Computed values

| Crystal | Space group | Method | Lightness in the CIE L*a*b* color space | Redness (a*) | Yellowness (b*) | Colour coordinate C* (CIELAB) |
|---|---|---|---|---|---|---|
| RhMo | P4/mmm | r2SCAN meta-GGA | 85 | 1 | -1 | 1 |
| Ru2CaSrSi2 | P4mm | r2SCAN meta-GGA | 70 | -5 | 4 | 6 |
| PtSr2Si3 | Fmmm | r2SCAN meta-GGA | 66 | 1 | 0.00 | 1 |
| PtRh2Y3 | P4/mmm | r2SCAN meta-GGA | 74 | 5 | 15 | 16 |
| GaRuCoTi | F-43m | r2SCAN meta-GGA | 76 | 4 | -5 | 6 |
| Y4RhGa12 | Im-3m | r2SCAN meta-GGA | 80 | 3 | -2 | 3 |
| B6C | R-3m | r2SCAN meta-GGA | 67 | -7 | 0.00 | 7 |
| TiSnSe4 | P2/m | r2SCAN+rVV10 | 62 | 5 | 3 | 6 |
| Y8P3NSe3 | R-3m | r2SCAN meta-GGA | 53 | 8 | -10 | 13 |
| Pt4Co5 | I4/mmm | r2SCAN meta-GGA | 85 | 0.00 | 1 | 1 |
| ZrPd12Sn3 | P4/mmm | r2SCAN meta-GGA | 84 | -2 | 3 | 3 |
| Ga2RuLa | Pnma | r2SCAN meta-GGA | 77 | 1 | 0.00 | 1 |
| Sc3AuZn8 | R3m | r2SCAN meta-GGA | 80 | 4 | 4 | 6 |
| In7Au2Sr3 | R-3m | r2SCAN meta-GGA | 85 | 1 | 6 | 6 |
| Zn3RuBa | Pm-3m | r2SCAN meta-GGA | 66 | -5 | 17 | 18 |
| Rh4MgY5 | P4/mmm | r2SCAN meta-GGA | 71 | 7 | 4 | 8 |